Simulation summary

Within r²SCAN+U, monoclinic MnNiO2F2 (110) [P2/c, #13] (top layer F, then O, from the bulk band edges) is found to have a surface ionization energy of 7.6 eV.

orthorhombic MoHfGe [Pnma, #62] was studied in r2SCAN, where its unscreened plasma energy of free electrons equals 3.08 eV, its least unscreened plasma energy over polarisations equals 2.76 eV, its lowest plasmon equals 20.41 eV, its sunlight absorbed by an opaque piece equals 46 %, its daylight through a 10 nm film equals 20 % and its width of hyperbolic range equals 0.00 eV.